triclinic C$_5$H$_{11}$Cl$_2$O$_3$V (P-1, triclinic) | r2SCAN+rVV10 | electron mass (at 6° from c): 32 m_e
orthorhombic HfMn$_4$Si$_3$ (Cmcm, orthorhombic) | DFT (r2SCAN) | net moment: 0.00 μB per atom
orthorhombic PrMnSi$_2$ (Cmcm, orthorhombic) | DFT (r2SCAN) | resistivity times mean free path along worst axis: 58.8 ×10⁻¹⁶ Ω m²
ScMgPdPt (F-43m) | DFT (r2SCAN) | absorption of a small sphere in water (400 to 700 nm): 31 μm²/μm³ | absorption of a small sphere in water (700 to 1350 nm): 4.0 μm²/μm³
orthorhombic ordered W$_{0.5}$Mo$_{0.5}$S$_2$ (Amm2, orthorhombic), negative charge carriers (e⁻) | r2SCAN+SOC (remark: The undoped crystal's own electrons and holes change the coefficient by 10 μV/K or more up to 10¹⁸ per cm³ at 900 K, and the second set's often at heavier doping and lower temperature too. Those values hang on the gap, and on giving electrons and holes the same relaxation time. r2SCAN usually makes a gap too narrow. HSE06 gives these bands a gap of 1.49 eV) | Seebeck coefficient at 600 K (doping 1e+18 per cm³): -695 μV/K | Seebeck coefficient at 600 K (doping 1e+19 per cm³): -497 μV/K | Seebeck coefficient at 600 K (doping 1e+20 per cm³): -304 μV/K | Seebeck coefficient at 600 K (doping 1e+21 per cm³): -134 μV/K
RuIr5Ga6 (Immm) | DFT (r2SCAN) | states at the Fermi level per eV per atom of its element (Ru 4d): 0.21 | states at the Fermi level per eV per atom of its element (Ir 5d): 0.17 | states at the Fermi level per eV per atom of its element (Ga 4s): 0.040 | states at the Fermi level per eV per atom of its element (Ga 4p): 0.050
tetragonal Li$_2$EuGeS$_4$ (I-42m, tetragonal), (100)-oriented surface, thickness t = 13.0 Å | DFT (r2SCAN) | surface energy: 0.50 J/m²
Cs6OTe2 (P-3m1) | DFT (r2SCAN) | lattice constant a: 8.226 Å | lattice constant c: 6.607 Å | density: 4.583 g/cm³ | mean distance to the nearest neighbour: 3.100 Å
monoclinic La$_6$BiAs$_2$Se$_3$ (C2/m, monoclinic) | r2SCAN+rVV10 | elastic constant (C46): -10.9 GPa
VFe4Ni3 (Immm) | DFT (r2SCAN) | interband ε2 (3 eV): 19 | interband ε2 (5 eV): 6.4
tetragonal TaW$_7$ (P4/mmm, tetragonal) | DFT (r2SCAN) | compliances at 0 K (S11 + S12): 1.73 1/TPa | compliances at 0 K (S13): -0.63 1/TPa | compliances at 0 K (S33): 2.36 1/TPa
rhombohedral CsNa$_2$Bi (R-3m, rhombohedral) | PET-OMat-S (machine-learned potential) | volume: 43.0 Å³ per atom
ZrRu(100) [Pm-3m]/AlGaN$_2$(010) [Pmc2$_1$] [wurtzite (10-10)] junction | r2SCAN+rVV10 | shortest distance across: 2.46 Å | interface dipole: 0.374 eV
a-S$_{44}$Te$_{32}$Sb$_{15}$Ge$_9$ | r2SCAN+rVV10 (remark: a learned potential made the glass; its conductivities tend to be high) | Cahill-Pohl minimum thermal conductivity at 300 K: 0.29 W/(m K) | Cahill-Pohl minimum thermal conductivity at high temperature: 0.29 W/(m K) | longitudinal speed of sound: 2.44 km/s | transverse speed of sound: 1.32 km/s
trigonal ordered Cs$_{0.5}$Li$_{2.5}$Bi (P3m1, trigonal) | DFT (PBEsol) | lowest optical phonon at the zone centre (negative if imaginary): 23.73 cm⁻¹
NiMoF6 (R-3), +1.2% uniaxial strain along [0001] | hybrid DFT (HSE06) | computed band gap: 2.31 eV